Formula	Space group	Case	Functional	Result
Fr<sub>2</sub>CuCrSe<sub>4</sub>	No. 70	-	r2SCAN+rVV10	ω<sub>p</sub> 1.12 eV; root-mean-square Fermi velocity 1.62 ×10⁵ m/s; ρ·λ 74.9 ×10⁻¹⁶ Ω m²; smallest intraband plasma frequency 0.51 eV; largest principal plasma frequency 1.67 eV; ρ × λ (best axis) 40.6 ×10⁻¹⁶ Ω m²
BaGaAsO	No. 186	conduction electrons	r2SCAN+SOC	thermoelectric power (TEP) at 900 K with doping of 1e+18 per cubic centimetre -491 μV/K; thermoelectric power (TEP) at 900 K with doping of 1e+19 per cubic centimetre -294 μV/K; thermoelectric power (TEP) at 900 K with doping of 1e+20 per cubic centimetre -107 μV/K
Tl<sub>2</sub>TiW<sub>3</sub>O<sub>12</sub>	No. 5	-	r2SCAN meta-GGA	conduction-band density-of-states effective mass 6.3 mₑ; effective conduction band density of states (300 K) 4e+20 cm^-3; gap to the next-higher conduction band 0.09 eV; hole eff. mass 4.1 mₑ; valence band DOS mass 9.0 mₑ; N<sub>v</sub> at 300 K 6.8e+20 cm^-3
W7MoSe16	P-6m2	neutral Mo vacancy, Mo-rich	r2SCAN+rVV10	change in net magnetisation 0.0 Bohr magnetons